Compound; Symmetry; System; Functional; Remark; Result
HfPd6Ga; P4/mmm; -; r²SCAN; -; "imaginary part of the interband dielectric function at 0.5 eV 21; imaginary part of the interband dielectric function at 0.75 eV 22; imaginary part of the interband dielectric function at 1 eV 23; imaginary part of the interband dielectric function at 1.25 eV 28; imaginary part of the interband dielectric function at 1.5 eV 28; imaginary part of the interband dielectric function at 2 eV 30"
K2LiGaF6; Fm-3m; K on Li's site; r2SCAN with HSE06 band edges; further charges may be stable; "ZPL energy for electron capture by the +1 charge state 6.88 eV; reorganisation energy λ for electron capture by a centre of charge +1 2.99 eV; mean phonon energy ħω for electron capture at q = +1 49 meV; lower limit of the Huang-Rhys parameter for electron capture at q = +1 60.6; classical nonradiative multiphonon (NMP) barrier for electron capture in charge state +1 1.27 eV; luminescence band maximum for radiative capture of an electron by the defect with charge +1 3.89 eV"
MnCs₂Cl₄Br₂; I4/mmm; -; r²SCAN; -; largest on-site spin moment 3.076 μ_B
Bi₂O₈Se₂(001) surface; C2/c; -; r2SCAN+D3; -; "E_vac − E_VBM (semilocal DFT) 8.80 eV; surface electron affinity at the semilocal level 5.57 eV"
Pd₃Ni; Cmmm; keeping the PtPd₃ lattice; PBEsol+DMFT; -; "highest long-lived on-site d-electron moment in the paramagnetic (PM) phase 0.903 μ_B; largest instantaneous d-shell moment m_inst 1.048 μ_B"
Ti2Nb4CN5; P1; neutral Ti vacancy (next to 6 N), 36-atom cell; HSE06; -; density of electronic states g(E) within roughly 0.4 eV on either side of the Fermi level 0.309 states/eV per atom
Mg3CdTe4; P-43m; Sb on Te's site; the study of a defect in HSE06 (with r2SCAN+rVV10's lattice and size correction); -; "HSE06 donor charge transition level below the conduction band minimum 2.16 eV; EA − E_VBM of the defect (HSE06) 0.92 eV; HSE06 energy separation between the deepest defect level and the nearest band edge 0.92 eV"
Ta₄Tl₂O₁₁; R3̄c; N_O defect; the study of a defect (r2SCAN, against HSE06's band edges, with one trapped carrier's self-interaction removed); -; mid-gap defect formation energy in the most favourable chemical-potential limit 1.89 eV